| crystal | symmetry | functional | Drude plasma frequency [eV] | root-mean-square Fermi velocity [×10⁵ m/s] | figure of merit ρ$_{0λ}$ [×10⁻¹⁶ Ω m²] | minimum unscreened plasma frequency [eV] | highest plasma frequency ω$_{p}$ in any direction [eV] | ρ × λ (best axis) [×10⁻¹⁶ Ω m²] |
|---|---|---|---|---|---|---|---|---|
| Ca2Cu4GeP3 | P-4m2 | r2SCAN meta-GGA | 3.49 | 4.88 | 21.3 | 1.86 | 4.07 | 16.2 |
| Hf$_{5}$Sn$_{3}$S | P6$_{3}$/mcm | r2SCAN meta-GGA | 2.62 | 3.77 | 30.0 | 2.12 | 3.41 | 18.3 |